With SevenNet-l3i5 (machine-learned potential), we obtain for CaCoOS (space group Cmc2₁, no. 36) a cell volume V of 271.2 Å³ and a number of formula units Z of 4.

With r2SCAN+rVV10, we obtain for KAg2PS4 (space group I-42m) a cell volume V of 352.8 Å³ and a number of atoms in the cell of 16.

Calculations on Mg₅S₂Se₂Te (space group I4mm, no. 107) with PET-MAD-S 1.6 (machine-learned potential) yield a cell volume V of 416.7 Å³ and a number of formula units Z of 2.

Calculations on Y₂BiO₂ (space group I4/mmm, no. 139) with MACE-MPA-0 (machine-learned potential) yield a cell volume V of 205.4 Å³, a number of atoms in the cell of 10 and a volume per atom of 20.54 Å³.

With r2SCAN+rVV10, we obtain for C₁₀H₁₀CdI₂N₁₀ (space group P1̄, no. 2) a cell volume V of 864.6 Å³, a number of formula units Z of 2 and a volume per atom of 13.10 Å³.

Calculations on AuSbTeSe (space group R3m, no. 160) with r2SCAN yield a cell volume V (hexagonal axes) of 302.4 Å³, a number of atoms in the cell of 12 and a volume per atom of 25.20 Å³.

Calculations on petříčekite (CuSe₂) with LDA yield a cell volume V (6 atoms) of 111.7 Å³.

Calculations on Cs₂AuPbF₆ (space group Fm3̄m, no. 225) with TM yield a cell volume V of 793.3 Å³, a number of atoms in the cell of 40 and a volume per atom of 19.83 Å³.

With r2SCAN, we obtain for BaFe₂Al₉ (space group P6/mmm, no. 191) a cell volume V of 217.1 Å³ and a number of atoms in the cell of 12.

Calculations on Cu3NbS3Se (space group R3m) with PBEsol yield a cell volume V (hexagonal axes, 24 atoms) of 490.1 Å³.

Calculations on V₃WB₈ (space group P6/mmm, no. 191) with MACE-MPA-0 (machine-learned potential) yield a cell volume V (12 atoms) of 96.70 Å³.

With r2SCAN, we obtain for V₂Ni₃Rh₄ (space group C2/m, no. 12) a cell volume V of 225.4 Å³ and a number of atoms in the cell of 18.

Calculations on Ag₂O (space group Imma, no. 74) with SevenNet-l3i5 (machine-learned potential) yield a cell volume V of 208.0 Å³ and a number of atoms in the cell of 12.

With LDA, we obtain for BaPbHf₂O₆ (space group Imm2, no. 44) a cell volume V (Z = 2) of 278.7 Å³.

With BEEF-vdW, we obtain for CoNiF2Br2 (space group Pm) a cell volume V (6 atoms) of 120.9 Å³.

With MACE-MPA-0 (a learned potential that was trained on PBE), at its own relaxed structure and not DFT's, we obtain for rock-salt HfN (space group Fm3̄m, no. 225) a cell volume V of 93.20 Å³, a number of formula units Z of 4 and a volume per atom of 11.65 Å³.